Calculated properties

formula & space group & method & harmonic mean of the directional hole effective masses [m_e] \\
\hline
V2MoO8 & Cmm2 & SCAN & 1.874 \\